First-principles data

Within r2SCAN meta-GGA, C3 N1 Ti4 in Pm-3m is found to have a root mean square Fermi speed of 0.64 ×10⁶ m/s, a coupling weighted logarithmic mean phonon energy of 46 meV, a coupling weighted root mean square phonon energy of 55 meV, a lambda times mean square phonon energy of 1100 meV², a phonon energy below which half of lambda lies of 46 meV and a highest phonon energy of 94 meV.
LaPt5 in P6/mmm was studied in r2SCAN meta-GGA, where its root mean square Fermi speed equals 0.53 ×10⁶ m/s, its coupling weighted logarithmic mean phonon energy equals 9.9 meV, its coupling weighted root mean square phonon energy equals 12 meV, its lambda times mean square phonon energy equals 62 meV², its phonon energy below which half of lambda lies equals 9.4 meV and its highest phonon energy equals 29 meV.
Within r2SCAN meta-GGA, Ru1 Si2 V5 in P-4m2 is found to have a root mean square Fermi speed of 0.30 ×10⁶ m/s, a coupling weighted logarithmic mean phonon energy of 30 meV, a coupling weighted root mean square phonon energy of 32 meV, a lambda times mean square phonon energy of 430 meV², a phonon energy below which half of lambda lies of 32 meV and a highest phonon energy of 51 meV.
Nb2MoSn in P42/mmc was studied in PBEsol + spin-orbit coupling, where its root mean square Fermi speed equals 0.27 ×10⁶ m/s, its coupling weighted logarithmic mean phonon energy equals 19 meV, its coupling weighted root mean square phonon energy equals 21 meV, its lambda times mean square phonon energy equals 200 meV², its phonon energy below which half of lambda lies equals 21 meV and its highest phonon energy equals 33 meV.